Calculated properties

[r2SCAN+rVV10 shifted to the HSE06 gap] LiHI (C2/m): onset of direct absorption at 1 per μm = 6.17 eV, calculated onset above band gap = 0.42 eV, onset of direct absorption at 10 per μm = 6.31 eV, direct absorption at 589 nm = 0.00 per μm, efficiency of an ideal solar cell 0.5 μm thick by direct absorption = 0.0 %
[r2SCAN] Ni2HfYAs2 (P6_3/mmc): quadrupole coupling size (As) = 10.7 MHz, highest NQR line (As) = 5.36 MHz
[r2SCAN] ZnCuP2O7 (P-1), 600 K: lattice thermal conductivity within one 100 nm grain (a) = 2.5 W/(m K), lattice thermal conductivity within one 100 nm grain (b) = 2.6 W/(m K), lattice thermal conductivity within one 100 nm grain (c) = 1.5 W/(m K)
[r2SCAN with HSE06's shift] amorphous Si56B34Mg10 oxide (remark: a learned potential made the glass): calculated Tauc gap = 7.552 eV, refractive index at 633 nm = 1.474
[r2SCAN + spin-orbit coupling] Ba4BiInO8 (Cmmm): r2SCAN gap with the coupling = 1.94 eV
[r2SCAN] Y4PSeS2 (P2/m): daylight through a 10 nm film = 81 %, width of hyperbolic range = 0.00 eV, mean interband ε2 from 800 to 2500 nm = 12
[r2SCAN] MoO3 (Pna2_1) (remark: signs depend on the cell's orientation): electrons' part of the Pockels coefficient (r33) = 1.04 pm/V, electrons' part of the Pockels coefficient (r13) = -0.13 pm/V, electrons' part of the Pockels coefficient (r23) = -0.34 pm/V, electrons' part of the Pockels coefficient (r42) = -0.25 pm/V, electrons' part of the Pockels coefficient (r51) = -0.08 pm/V
[r2SCAN+U] MnIn2O4 (Fd-3m): gap slope with pressure = 5.0 meV/GPa, calculated gap slope with log volume = -0.75 eV, calculated least direct gap slope with log volume = -0.75 eV, log moment slope with log volume = 0.03, hydrostatic bulk modulus = 150 GPa
[PBEsol] Fe2CoPt (I4/mmm): density of states within about 0.2 eV of the Fermi level = 1.065 states/eV per atom, mean Fermi velocity = 3.096 10⁵ m/s, spin polarisation near the Fermi level = -36.87 %, largest spin moment on one atom = 2.631 μB, orbital moment of the most magnetic element = 0.069 μB
[r2SCAN+rVV10] Pu2NaBr6 (R3): sizes of spin moments (with spin-orbit coupling, Pu) = 5.01 μB, net spin moment (with spin-orbit coupling) = 10.74 μB per formula unit
[r2SCAN] Ag2YLa2 (P4/mbm): permittivity at 633 nm (ε1) = -7.3, permittivity at 633 nm (ε2) = 11
[PBEsol] VCr2CdO6 (R3), +3% [11-20] uniaxial strain: volume = 10.3 Å³ per atom